GGA-PBEsol predicts that Mg4SiGeO8 (P3m1, trigonal) has a formation energy from the elements of -2.63 eV per atom. PET-OMat-S (machine-learned potential) predicts that Ru3Mn3NbTa2Ti3 (Cmm2, orthorhombic) has a formation energy from the elements of -0.45 eV per atom. GGA-PBE gives Ba5B3O9F (Pnma, orthorhombic) a formation energy from the elements of -2.90 eV per atom. GGA-PBEsol predicts that Al2CrV3C2 (P3m1, trigonal) has a formation energy from the elements of -0.47 eV per atom. r2SCAN+U predicts that FeTlFr2O4 (I-4, tetragonal) has a formation energy from the elements of -1.37 eV per atom. r²SCAN gives ZnTaGe2 (P4/nmm, tetragonal) a formation energy from the elements of 0.01 eV per atom. r2SCAN+SOC gives Sn4Pd2Ir (R-3m, rhombohedral) (remark: doubtful: it includes the strain energy of another functional's geometry) a formation energy from the elements of -0.34 eV per atom. r2SCAN+rVV10 gives AuPCl4 (P2_1/c, monoclinic) a formation energy from the elements of -0.77 eV per atom. r²SCAN gives RuCaN3 (P2/m, monoclinic) a formation energy from the elements of -0.36 eV per atom. SevenNet-l3i5 (machine-learned potential) gives CuAuF6 (R-3, rhombohedral) a formation energy from the elements of -1.24 eV per atom. r2SCAN+rVV10 gives Pu2NpNa3Te6 (C2/m, monoclinic) a formation energy from the elements of -1.36 eV per atom. r²SCAN gives MoGaAl (P1) a formation energy from the elements of -0.18 eV per atom. r2SCAN+rVV10 gives BiBa6Se4 (Cmcm, orthorhombic) a formation energy from the elements of -1.99 eV per atom. r²SCAN predicts that LuGdO3 (P-3m1, trigonal) (2/2 SL) has a formation energy from the elements of -3.77 eV per atom. mBEEF gives Co4N (Pm-3m) a formation energy from the elements of 0.05 eV per atom. r²SCAN gives BaTeO3 (P2_1/m, monoclinic) a formation energy from the elements of -2.10 eV per atom.